First-principles data

r2SCAN+D3(BJ) run on NbSeS (No. 6) finished: mean distance d_avg of the 6 nearest atoms from the Nb site = 2.533 Å